DFT results

* Ba₃SrTa₂O₉ in #164: r²SCAN cell volume (Z = 1) 233.1 Å³
* RbPb₂Cl₅ in #14: r²SCAN cell volume V (Z = 4) 917.8 Å³, volume per atom 28.68 Å³
* Ba₃Ir₂O₉ in #167: r²SCAN unit cell volume (hexagonal axes, Z = 6) 1225 Å³
* AgAuAs₂Te₂ in #4: r2SCAN+rVV10 unit cell volume (Z = 2) 303.0 Å³, volume per atom 25.25 Å³
* Na3WO5 in P21/c: r2SCAN+U cell volume 548.3 Å³, number of formula units Z 4
* silica (SiO₂) in #33: non-SCC DFTB (tight binding) unit cell volume 167.2 Å³, number of atoms in the cell 12
* Mg₂NiO₃ in #164: r²SCAN unit cell volume 55.24 Å³, number of atoms in the cell 6
* NaLiGeO₃ in #5: PBE unit-cell volume 312.7 Å³, number of formula units Z 4
* Bi8Te7 in C2/m: r2SCAN+rVV10 cell volume (30 atoms) 1048 Å³
* La2VAsO8 in I-4m2: HSE06 unit cell volume 360.9 Å³, number of atoms in the cell 24, volume per atom 15.04 Å³
* AgSc₂AsSe₂ in #119: revTPSS unit cell volume 332.0 Å³, number of atoms in the cell 12, volume per atom 27.67 Å³
* Sn₂GeSe₆ in #164: rev-vdW-DF2 conventional cell volume 225.0 Å³, number of atoms in the cell 9
* V₃Nb in #123: PBEsol cell volume V (Z = 1) 56.61 Å³
* NaAu3HfTe4 in P-43m: r²SCAN volume of the conventional unit cell (Z = 1) 279.0 Å³
* layered perovskite neodymium dititanate: PBE+D3 volume of the unit cell 546.0 Å³, number of formula units Z 4
* Sc₁₀Ag₈SnSi in #139: r²SCAN unit cell volume (40 atoms) 800.5 Å³
* Ag₆Cr₂O₉ in #225: r2SCAN+U volume of the conventional unit cell 968.3 Å³, number of atoms in the cell 68
* ZrTiSi₂ in #11: PBE volume of the conventional unit cell (8 atoms) 131.4 Å³, volume per atom 16.43 Å³
* Sb in Pm-3m: LDA unit cell volume 28.41 Å³, number of atoms in the cell 1
* LaY₃Rh₄ in #8: PBEsol unit cell volume 335.0 Å³, number of atoms in the cell 16, volume per atom 20.94 Å³
* Cs3TaSe2Po2 in Fmm2: optB88-vdW cell volume (32 atoms) 1495 Å³
* platinum ditelluride (PtTe₂) in #205: r2SCAN+D3(BJ) conventional cell volume (12 atoms) 289.3 Å³
* hexagonal silver oxide in #164: revPBE+D3(BJ) cell volume 41.50 Å³, number of formula units Z 1, volume per atom 13.83 Å³
* Mn₆Pd₆Ge₅ in #189: r²SCAN volume of the unit cell 258.4 Å³, number of atoms in the cell 17